Computed values

GeV2O7 (space group R-3c) / r²SCAN / cell volume V (hexagonal axes): 919.2 Å³ / number of formula units Z: 6
cubic Y3AlN (space group Pm-3m) / PET-OMAD-S (machine-learned potential) / cell volume V: 105.7 Å³ / number of formula units Z: 1
monoclinic Ge2ICl7 (space group Pm) / rev-vdW-DF2 / conventional cell volume (10 atoms): 317.5 Å³
cubic nickel cobalt sulfide (NiCo2S4) (space group Fd-3m) / PBEsol / cell volume: 778.0 Å³ / number of formula units Z: 8
monoclinic Al4AsSb3 (space group Cm) / PBE / cell volume V: 460.3 Å³ / number of atoms in the cell: 16 / volume per atom: 28.77 Å³
orthorhombic Mg2Zn3S5 (space group Imm2) / PET-OMAD-S+D3(BJ) (machine-learned potential) / unit-cell volume: 398.0 Å³ / number of formula units Z: 2
orthorhombic WVO4 (space group Immm) / PBEsol / unit cell volume (24 atoms): 248.7 Å³ / volume per atom: 10.36 Å³
monoclinic LiPuBr6 (space group C2/m) / r2SCAN+rVV10 / cell volume: 487.8 Å³ / number of formula units Z: 2 / volume per atom: 30.49 Å³
tetragonal InGa4N5 (space group I-4) / PET-OMAD-S (machine-learned potential) / cell volume (20 atoms): 242.4 Å³
orthorhombic Sr3Zn2 (space group Cmmm) / r²SCAN / cell volume V (Z = 2): 363.7 Å³ / volume per atom: 36.37 Å³
trigonal magnesium antimonide (Mg3Sb2) (space group P-3m1) / optB86b-vdW / conventional cell volume (5 atoms): 130.7 Å³ / volume per atom: 26.13 Å³
Y3Zn2Al7 (space group R-3m) / r²SCAN / unit cell volume (hexagonal axes): 679.3 Å³ / number of formula units Z: 3